Computed values

r²SCAN gives FeRh$_4$Ir$_4$ in I4/mmm a Fe quadrupolar asymmetry parameter η$_Q$ of 0.00 and a zz component of the Rh electric-field-gradient tensor in its principal axis system of -0.81 ×10²¹ V/m². r²SCAN+rVV10 gives TiAlN$_2$(001) (P4/mmm) [rock salt (100)]/SrTiN$_2$(001) (P4/nmm) (remark: this method failed a lab check: work of separation) an ideal work of separation (W$_{sep}$) of 0.95 J/m².